Simulation summary

1. GeSi7 (space group #215): HSE volume of the unit cell 163.5 Å³, number of atoms in the cell 8
2. Ni12AsP2 (space group #6): GGA-PBE volume of the unit cell 171.8 Å³, number of atoms in the cell 15
3. SnNbSe2Te2 (space group P3m1): rev-vdW-DF2 volume of the unit cell (6 atoms) 166.3 Å³, volume per atom 27.72 Å³
4. PbCuLi2 (space group #216): r²SCAN volume of the unit cell (16 atoms) 261.1 Å³